Simulation summary

NaAu₃Ge in Pa3̄ by r2SCAN meta-GGA -> magnitude of the Ge quadrupole coupling constant 17.5 MHz, highest Ge NQR frequency 2.92 MHz